Calculated properties

MgTiCu₄Al₂ intermetallic (P4/mmm, #123); DFT (r2SCAN); η_Q(Cu): 0.51; modulus of the copper nuclear quadrupole coupling e²Qq/h: 7.14 MHz; highest Cu NQR frequency: 3.72 MHz
magnesium zinc tungsten nitride (Mg₂ZnWN₄) (I4̄2m, #121); hybrid DFT (HSE06); high-frequency dielectric constant ε_∞: 4.97; RI: 2.23; refractive index anisotropy (Δn): 0.166; normal-incidence reflectance below the band gap: 0.145; optical polarizability: 13.7 Å³ per formula unit
TaAu₄ intermetallic (I4/mmm, #139); DFT (r2SCAN); mean Bader effective charge Q_B of Ta: 1.24 e; mean Bader effective charge Q_B of Au: -0.31 e
Ni3AgSb8 (R-3); DFT (r2SCAN); PDOS(E_F) of nickel 3d orbitals per eV per atom of Ni: 0.31; PDOS(E_F) of silver 4d orbitals per eV per atom of Ag: 0.073; PDOS(E_F) of antimony 5s orbitals per eV per atom of Sb: 0.038; PDOS(E_F) of antimony 5p orbitals per eV per atom of Sb: 0.28
InBS3 (R-3c); HSE06 with spin-orbit coupling; HSE06 direct–fundamental gap difference including SOC: 0.10 eV; SOC-induced band gap narrowing (HSE06): 0.02 eV
NbPt₂Ni intermetallic (I4/mmm, #139), on the lattice of HfPt2Ni; PET-OMat-S (machine-learned potential); bulk elastic modulus: 195 GPa
magnesium rhodium aluminum silicide (Mg₃RhAl₃Si₂) (P6̄2m, #189); DFT (r2SCAN); ε″ (interband, 0.5 eV): 13; ε″ (interband, 0.75 eV): 17; ε″ (interband, 1 eV): 17; ε″ (interband, 1.25 eV): 19; ε″ (interband, 1.5 eV): 21; ε″ (interband, 2 eV): 24
barium platinum sulfide (BaPt₂S₃) (P4₁2₁2, #92), (101)-oriented surface, outermost layer a half-occupied layer of Pt, subsurface Ba, from the bulk band edges; DFT (r2SCAN); surface electron affinity χ: 2.71 eV
Ge₂La₂Ni₃PtSi₂ (I2₁2₁2₁, #24); mBEEF; density of states within about 0.4 eV of the Fermi energy: 0.561 states/eV per atom
yttrium zinc sulfide (Y₂ZnS₄) (Pnma, #62), point defect Y_Zn, in the growth that favours it most; r2SCAN with HSE06 band edges; formation energy with the Fermi level at midgap: 0.60 eV
ZrIrPdGa intermetallic (I4̄m2, #119); DFT (r2SCAN); main component V_zz of the EFG tensor at Ga: 2.89 ×10²¹ V/m²; η_Q(Ga): 0.00; modulus of the gallium nuclear quadrupole coupling e²Qq/h: 11.9 MHz; highest Ga NQR frequency: 5.97 MHz
Ba2LaAu6 (P6/mmm); DFT (r2SCAN); modulus of rigidity (G): 16.1 GPa; Young modulus: 44.4 GPa; Poisson's ratio ν: 0.38; crystallographic density D_x: 11 g/cm^3; hydrostatic bulk modulus: 54.3 GPa; universal anisotropic index: 0.87
cobalt copper germanide (Co₂CuGe₃) (Pmc2₁, #26); DFT (r2SCAN); average volume per atom: 13.5 Å3/atom
silver titanium selenide (Ag₄TiSe₄) (I4̄2m, #121); r2SCAN + spin-orbit coupling (remark: The undoped crystal's own electrons and holes change the coefficient by 10 μV/K or more up to 10¹⁸ per cm³ at 900 K, and the second set's often at heavier doping and lower temperature too. Those values hang on the gap, and on giving electrons and holes the same relaxation time. r2SCAN usually makes a gap too narrow); undoped electrical conductivity over relaxation time along the a axis at 600 K: 4.7e-05 ×10¹⁸ per Ω m s; undoped electrical conductivity over relaxation time along the a axis at 900 K: 0.0051 ×10¹⁸ per Ω m s; intrinsic electrical conductivity in the c direction divided by the relaxation time at 600 K: 8.2e-06 ×10¹⁸ per Ω m s; intrinsic electrical conductivity in the c direction divided by the relaxation time at 900 K: 0.0012 ×10¹⁸ per Ω m s
BNaO₈S₂ (P2/c, #13), point defect Si_B; r2SCAN with HSE06 band edges; charge-state transition level (+/−) referenced to the VBM: 4.59 eV; charge-state transition level (+/−) under the CBM: 3.65 eV
calcium molybdenum oxide (Ca₂Mo₃O₈) (P6₃mc, #186), at 600 K; r2SCAN+U; 50% quantile of the κ_L-weighted phonon frequency distribution for a 100 nm grain size: 67 cm-1; 90% quantile of the κ_L-weighted phonon frequency distribution for a 100 nm grain size: 218 cm-1
Mg2Ni3Si2 (Pmma); DFT (r2SCAN); modulus of rigidity (G): 59.3 GPa; Young modulus: 146 GPa; Poisson's ratio ν: 0.23; crystallographic density D_x: 4.72 g/cm^3; hydrostatic bulk modulus: 88.0 GPa; universal anisotropic index: 0.48
InSSb (C2/m, #12), at 300 K; r2SCAN+rVV10; 50% quantile of the κ_L-weighted phonon frequency distribution for a 100 nm grain size: 44 cm-1; 90% quantile of the κ_L-weighted phonon frequency distribution for a 100 nm grain size: 95 cm-1
rubidium holmium selenide (RbHoSe₂) (R3̄m, #166), free holes; hybrid DFT (HSE06); Seebeck coefficient at 600 K and a carrier concentration of 1e+18 cm⁻³: 626 μV K⁻¹; Seebeck coefficient at 600 K and a carrier concentration of 1e+19 cm⁻³: 429 μV K⁻¹; Seebeck coefficient at 600 K and a carrier concentration of 1e+20 cm⁻³: 236 μV K⁻¹; Seebeck coefficient at 600 K and a carrier concentration of 1e+21 cm⁻³: 72 μV K⁻¹
Sc4Sb3Se (Cmmm), (110) surface, ending in half a plane of SbSe over 2 Sc; DFT (r2SCAN); work function Φ: 4.71 eV
chromium manganese arsenide (CrMn₂As₄) (C2/m, #12); DFT (r2SCAN); modulus of the manganese nuclear quadrupole coupling e²Qq/h: 11.8 MHz; highest Mn NQR frequency: 3.21 MHz
potassium plutonium selenide (K₂PuSe₃) (C2/m, #12); r2SCAN+rVV10 shifted to the HSE06 gap; calculated absorption onset energy minus bandgap: 0.16 eV; E_onset (direct absorption, α = 10/μm): 1.69 eV; α at 589 nm (direct transitions only): 20 per μm; maximum theoretical PV efficiency for a 0.5-micrometer-thick absorber (direct absorption only): 28.0 %
yttrium magnesium platinum silicide (YMgPt₄Si₂) (Amm2, #38); DFT (r2SCAN); plasma frequency: 4.09 eV; RMS Fermi velocity: 5.94 ×10⁵ m/s; ρ_0λ product: 18.4 ×10⁻¹⁶ Ω m²; minimum plasma frequency: 3.48 eV; largest intraband plasma frequency: 5.09 eV; figure of merit ρλ along the optimal transport axis: 12.3 ×10⁻¹⁶ Ω m²
1T-SnSe2 (P-3m1), Ga on Sn's site, in the growth that favours it most; r2SCAN+rVV10 with HSE06 band edges; formation energy with the Fermi level at midgap: 0.99 eV